r2SCAN+rVV10 gives Tl4In8Sn3Te19 (thallium indium tin telluride) (space group C2) a conventional cell volume of 2452 Å³, a number of formula units Z of 2 and a volume per atom of 36.06 Å³.
r2SCAN predicts that Ta3SbN4O4 (space group Cm) has a conventional cell volume (24 atoms) of 325.8 Å³.
PBEsol gives intermetallic WPtNi (space group Imm2) a conventional cell volume of 81.57 Å³ and a number of formula units Z of 2.
PBEsol predicts that ReFeB4 (space group Pmma) has a conventional cell volume (Z = 2) of 99.36 Å³ and a volume per atom of 8.280 Å³.
r2SCAN gives CoCl2·2H2O (space group C2/m) a conventional cell volume of 414.7 Å³, a number of atoms in the cell of 36 and a volume per atom of 11.52 Å³.
HSE06 gives Hf2PtGe (hafnium platinum germanide) (space group P21/m) a conventional cell volume of 151.8 Å³, a number of atoms in the cell of 8 and a volume per atom of 18.98 Å³.
revPBE gives SrYPt4C4 (strontium yttrium platinum carbide) (space group F222) a conventional cell volume (Z = 4) of 593.5 Å³.
PET-OMat-S+D3(BJ) (machine-learned potential) predicts that ICl (space group Cmcm) (remark: doubtful: it relaxed to a cell whose proportions differ from the given one's by over 8%) has a conventional cell volume (Z = 4) of 271.0 Å³.